compound	space group	case	method	remark	result
monoclinic HfO2	P21/c	F on O's site next to a vacancy of O	hybrid DFT (HSE06)	-	(−1/0) thermodynamic transition level above the valence band edge 5.37 eV; (−1/0) thermodynamic transition level below the conduction band edge 0.32 eV; (−2/−1) thermodynamic transition level above the valence band edge 5.59 eV; (−2/−1) thermodynamic transition level below the conduction band edge 0.10 eV
CuBiO2	P21/m	bismuth self-interstitial (Bi_i)	hybrid DFT (HSE06)	further charges may be stable	(+1/+3) thermodynamic transition level above the valence band edge 0.70 eV; (+1/+3) thermodynamic transition level below the conduction band edge 1.13 eV; (−1/+1) thermodynamic transition level above the valence band edge 1.50 eV; (−1/+1) thermodynamic transition level below the conduction band edge 0.33 eV
HfZrO4	Pc	Ga on Hf's site next to Sc on Hf's site, an ordered alloy	DFT (r2SCAN)	the host may rearrange around Ga_Hf–Sc_Hf(0)	(−2/0) thermodynamic transition level above the valence band edge 0.45 eV
MgTi2O10P2	P21/c	vacancy on the titanium sublattice (V_Ti)	r²SCAN with HSE06 band edges	-	(−2/−1) thermodynamic transition level above the valence band edge 2.52 eV; (−2/−1) thermodynamic transition level below the conduction band edge 2.54 eV; (−4/−2) thermodynamic transition level above the valence band edge 2.93 eV; (−4/−2) thermodynamic transition level below the conduction band edge 2.13 eV